{"formula": "Tm2CoIn8", "sg": "P4/mmm", "xc": "PBEsol, Reuss's bound at 300 K", "Reuss bulk modulus at 300 K by PBEsol [GPa]": 68.0}